Calculations on a Vac(Ca) center in Ca2Hf7O16 (space group R-3) with r2SCAN with HSE06 band edges yield a number of unpaired spins in charge state +2 of 2, a number of unpaired spins in charge state +1 of 1, a number of unpaired spins in charge state 0 of 0.00, a number of unpaired spins in charge state -1 of 1 and a number of unpaired spins in charge state -2 of 0.00.
Calculations on O vacancy in BaHf(PO4)2 (space group P-3m1) (site 2d at 1/3 2/3 0.06) with r2SCAN with HSE06 band edges (remark: further charges may be stable; The perfect crystal gains by a distortion that a defect or a carrier set off in another calculation, so it is probably unstable at 0 K, and these numbers are for the undistorted form; From another starting structure this defect rearranged the whole cell, so a lower form exists, its energies are upper limits, and its levels may be wrong) yield a number of unpaired spins in charge state +2 of 0.00, a number of unpaired spins in charge state +1 of 1 and a number of unpaired spins in charge state 0 of 0.00.
With r2SCAN with HSE06 band edges, we obtain for a Mo(Si) center in 4H-carborundum (site 2a at 0 0 0) a number of unpaired spins in charge state +2 of 0.00, a number of unpaired spins in charge state +1 of 1 and a number of unpaired spins in charge state 0 of 2.
With r2SCAN with HSE06 band edges, we obtain for a Mo(V) center in Zn2VN3 (space group Cmc21) (remark: further charges may be stable) a number of unpaired spins in charge state +1 of 0.00 and a number of unpaired spins in charge state 0 of 1.
Calculations on a Vac(O) center in ferroelectric lithium metatantalate with r2SCAN with HSE06 band edges (remark: further charges may be stable) yield a number of unpaired spins in charge state +2 of 0.00, a number of unpaired spins in charge state +1 of 1 and a number of unpaired spins in charge state 0 of 0.00.
With r2SCAN with HSE06 band edges, we obtain for Cr on Ge's site in β-Ge3N4 (space group P63/m) a number of unpaired spins in charge state +2 of 0.00, a number of unpaired spins in charge state +1 of 1, a number of unpaired spins in charge state 0 of 2 and a number of unpaired spins in charge state -1 of 3.
With r2SCAN with HSE06 band edges, we obtain for a Vac(F) center in Ba2Mg3F10 (space group C2/m) (site 4i at 0.26 0 0.72) a number of unpaired spins in charge state +1 of 0.00, a number of unpaired spins in charge state 0 of 1 and a number of unpaired spins in charge state -1 of 0.00.
With r2SCAN with HSE06 band edges, we obtain for a F(O) center in monoclinic dibarium magnesium disilicate (site 8f at 0.11 0.13 0.13) a number of unpaired spins in charge state +1 of 0.00, a number of unpaired spins in charge state 0 of 1 and a number of unpaired spins in charge state -1 of 0.00.
With r2SCAN with HSE06 band edges, we obtain for C on O's site in V2O3(SeO4)2 (space group C2/c) (site 8f at 0.24 0.15 0.28) (remark: further charges may be stable) a number of unpaired spins in charge state +4 of 0.00, a number of unpaired spins in charge state +2 of 0.00 and a number of unpaired spins in charge state +1 of 1.
With r2SCAN+rVV10 with HSE06 band edges, we obtain for N on S's site in Ag2In2SeS3 (space group C2) (site 2b at 0 0.25 0.5) a number of unpaired spins in charge state 0 of 1 and a number of unpaired spins in charge state -1 of 0.00.
With r2SCAN+rVV10 with HSE06 band edges, we obtain for a Li(i) center in lithium hexachloroniobate (space group R-3) (remark: further charges may be stable; The perfect crystal gains by a distortion that a defect or a carrier set off in another calculation, so it is probably unstable at 0 K, and these numbers are for the undistorted form) a number of unpaired spins in charge state +1 of 0.00 and a number of unpaired spins in charge state 0 of 1.
Calculations on a Ga(Zn) center in zinc gallium sulfide (space group P-42m) with r2SCAN with HSE06 band edges (remark: further charges may be stable) yield a number of unpaired spins in charge state +1 of 0.00 and a number of unpaired spins in charge state 0 of 1.
Calculations on a N(S) center in Sr3B2S6 (space group C2/c) (site 8f at 0.07 0.2 0.93) with r2SCAN with HSE06 band edges yield a number of unpaired spins in charge state +1 of 0.00, a number of unpaired spins in charge state 0 of 1 and a number of unpaired spins in charge state -1 of 0.00.
Calculations on a F(Se) center in germanium(IV) selenide (space group Fdd2) (site 16b at 0.06 0.13 0.67) with r2SCAN+rVV10 with HSE06 band edges yield a number of unpaired spins in charge state +1 of 0.00, a number of unpaired spins in charge state 0 of 1 and a number of unpaired spins in charge state -1 of 0.00.
With r2SCAN+rVV10 with HSE06 band edges, we obtain for a Na(Hg) center in Na4HgP2 (space group R-3m) (remark: further charges may be stable) a number of unpaired spins in charge state 0 of 1 and a number of unpaired spins in charge state -1 of 0.00.
Calculations on a Ce(Li) center in β-lithium boronitride (site 4e at 0.25 0.52 0.5) with r2SCAN with HSE06 band edges (remark: further charges may be stable) yield a number of unpaired spins in charge state +3 of 0.00, a number of unpaired spins in charge state +2 of 1, a number of unpaired spins in charge state +1 of 2, a number of unpaired spins in charge state 0 of 1 and a number of unpaired spins in charge state -2 of 1.
Calculations on interstitial O in β-Ca2SiO4 (space group P21/c) with r2SCAN with HSE06 band edges (remark: further charges may be stable) yield a number of unpaired spins in charge state 0 of 0.00, a number of unpaired spins in charge state -1 of 1 and a number of unpaired spins in charge state -2 of 0.00.
Calculations on a Ca(i) center in CaAg2O4 (space group I41/a) with r2SCAN with HSE06 band edges (remark: further charges may be stable) yield a number of unpaired spins in charge state +2 of 0.00, a number of unpaired spins in charge state +1 of 1 and a number of unpaired spins in charge state 0 of 0.00.
Calculations on a Sr(i) center in Sr2NbN3 (space group C2/c) with r2SCAN with HSE06 band edges (remark: further charges may be stable) yield a number of unpaired spins in charge state +2 of 0.00, a number of unpaired spins in charge state +1 of 1 and a number of unpaired spins in charge state 0 of 0.00.
Calculations on a Vac(O) center in orthorhombic strontium bismuth niobium oxide (site 4a at 0 0.3 0.46) with r2SCAN with HSE06 band edges (remark: further charges may be stable) yield a number of unpaired spins in charge state +2 of 0.00 and a number of unpaired spins in charge state +1 of 1.
Calculations on O on F's site in BiB2O4F (space group P32) with r2SCAN with HSE06 band edges yield a number of unpaired spins in charge state 0 of 1 and a number of unpaired spins in charge state -1 of 0.00.
Calculations on a Vac(O) center in BaSr3O4 (space group Cmmm) (site 4h at 0.26 0 0.5) with r2SCAN with HSE06 band edges (remark: further charges may be stable) yield a number of unpaired spins in charge state +2 of 0.00, a number of unpaired spins in charge state +1 of 1 and a number of unpaired spins in charge state 0 of 0.00.
With r2SCAN+rVV10 with HSE06 band edges, we obtain for a Vac(Ga) center in Ga3AlSb4 (space group P-43m) (remark: further charges may be stable) a number of unpaired spins in charge state -1 of 2, a number of unpaired spins in charge state -2 of 1 and a number of unpaired spins in charge state -3 of 0.00.
With r2SCAN with HSE06 band edges, we obtain for N on O's site in monoclinic ZrO2 (space group P21/c) (site 4e at 0.05 0.76 0.02) (remark: further charges may be stable) a number of unpaired spins in charge state +3 of 0.00, a number of unpaired spins in charge state +2 of 1, a number of unpaired spins in charge state +1 of 0.00 and a number of unpaired spins in charge state -1 of 0.00.